DFT results

Crystal, Symmetry, System, Theory, Remark, Result
CaZnTi2O6, C2/c, electrons, HSE06 with spin–orbit coupling, -, thermoelectric power (TEP) at 600 K with doping of 1e+18 per cubic centimetre -782 uV/K; thermoelectric power (TEP) at 600 K with doping of 1e+19 per cubic centimetre -584 uV/K; thermoelectric power (TEP) at 600 K with doping of 1e+20 per cubic centimetre -385 uV/K; thermoelectric power (TEP) at 600 K with doping of 1e+21 per cubic centimetre -184 uV/K
Cd4ZnTe5, R3m, holes, HSE06 with spin–orbit coupling, -, thermoelectric power (TEP) at 600 K with doping of 1e+18 per cubic centimetre 539 uV/K; thermoelectric power (TEP) at 600 K with doping of 1e+19 per cubic centimetre 344 uV/K; thermoelectric power (TEP) at 600 K with doping of 1e+20 per cubic centimetre 168 uV/K; thermoelectric power (TEP) at 600 K with doping of 1e+21 per cubic centimetre 57 uV/K
BiAlPd2Hf2, "I-42d, no. 122", n-type carriers, HSE06 with spin–orbit coupling, -, thermoelectric power (TEP) at 600 K with doping of 1e+18 per cubic centimetre -446 uV/K; thermoelectric power (TEP) at 600 K with doping of 1e+19 per cubic centimetre -375 uV/K; thermoelectric power (TEP) at 600 K with doping of 1e+20 per cubic centimetre -206 uV/K; thermoelectric power (TEP) at 600 K with doping of 1e+21 per cubic centimetre -76 uV/K
palmierite-type V2Ba3O8, -, n-type carriers, r2SCAN with spin–orbit coupling, -, thermoelectric power (TEP) at 600 K with doping of 1e+18 per cubic centimetre -764 uV/K; thermoelectric power (TEP) at 600 K with doping of 1e+19 per cubic centimetre -565 uV/K; thermoelectric power (TEP) at 600 K with doping of 1e+20 per cubic centimetre -367 uV/K; thermoelectric power (TEP) at 600 K with doping of 1e+21 per cubic centimetre -172 uV/K
ullmannite-type IrSbSe, -, n-type carriers, HSE06 with spin–orbit coupling, -, thermoelectric power (TEP) at 600 K with doping of 1e+18 per cubic centimetre -758 uV/K; thermoelectric power (TEP) at 600 K with doping of 1e+19 per cubic centimetre -560 uV/K; thermoelectric power (TEP) at 600 K with doping of 1e+20 per cubic centimetre -363 uV/K; thermoelectric power (TEP) at 600 K with doping of 1e+21 per cubic centimetre -178 uV/K
layered antiperovskite Na4OI2, -, n-type carriers, r2SCAN with spin–orbit coupling, -, thermoelectric power (TEP) at 600 K with doping of 1e+18 per cubic centimetre -428 uV/K; thermoelectric power (TEP) at 600 K with doping of 1e+19 per cubic centimetre -235 uV/K; thermoelectric power (TEP) at 600 K with doping of 1e+20 per cubic centimetre -83 uV/K
tetragonal SrCsCl3, -, p-type carriers, r2SCAN with spin–orbit coupling, -, thermoelectric power (TEP) at 600 K with doping of 1e+18 per cubic centimetre 830 uV/K; thermoelectric power (TEP) at 600 K with doping of 1e+19 per cubic centimetre 632 uV/K; thermoelectric power (TEP) at 600 K with doping of 1e+20 per cubic centimetre 434 uV/K; thermoelectric power (TEP) at 600 K with doping of 1e+21 per cubic centimetre 243 uV/K
ScRbS2, "R-3m, no. 166", n-type carriers, HSE06 with spin–orbit coupling, -, thermoelectric power (TEP) at 600 K with doping of 1e+18 per cubic centimetre -647 uV/K; thermoelectric power (TEP) at 600 K with doping of 1e+19 per cubic centimetre -449 uV/K; thermoelectric power (TEP) at 600 K with doping of 1e+20 per cubic centimetre -256 uV/K; thermoelectric power (TEP) at 600 K with doping of 1e+21 per cubic centimetre -97 uV/K
1:2 ordered perovskite Nb2CaBa3O9, -, n-type carriers, r2SCAN with spin–orbit coupling, -, thermoelectric power (TEP) at 600 K with doping of 1e+18 per cubic centimetre -720 uV/K; thermoelectric power (TEP) at 600 K with doping of 1e+19 per cubic centimetre -523 uV/K; thermoelectric power (TEP) at 600 K with doping of 1e+20 per cubic centimetre -331 uV/K; thermoelectric power (TEP) at 600 K with doping of 1e+21 per cubic centimetre -153 uV/K
NaZn(CO3)(OH), Pc, electrons, r2SCAN with spin–orbit coupling, -, thermoelectric power (TEP) at 600 K with doping of 1e+18 per cubic centimetre -500 uV/K; thermoelectric power (TEP) at 600 K with doping of 1e+19 per cubic centimetre -305 uV/K; thermoelectric power (TEP) at 600 K with doping of 1e+20 per cubic centimetre -129 uV/K
Ga7Se10, "R32, no. 155", p-type carriers, DFT-HSE06, "The holes are so heavy that they may hop rather than move in bands, which the calculation assumes", thermoelectric power (TEP) at 600 K with doping of 1e+18 per cubic centimetre 715 uV/K; thermoelectric power (TEP) at 600 K with doping of 1e+19 per cubic centimetre 516 uV/K; thermoelectric power (TEP) at 600 K with doping of 1e+20 per cubic centimetre 317 uV/K; thermoelectric power (TEP) at 600 K with doping of 1e+21 per cubic centimetre 121 uV/K
La3NbO7, Pnma, holes, r2SCAN with spin–orbit coupling, -, thermoelectric power (TEP) at 600 K with doping of 1e+18 per cubic centimetre 724 uV/K; thermoelectric power (TEP) at 600 K with doping of 1e+19 per cubic centimetre 526 uV/K; thermoelectric power (TEP) at 600 K with doping of 1e+20 per cubic centimetre 328 uV/K; thermoelectric power (TEP) at 600 K with doping of 1e+21 per cubic centimetre 137 uV/K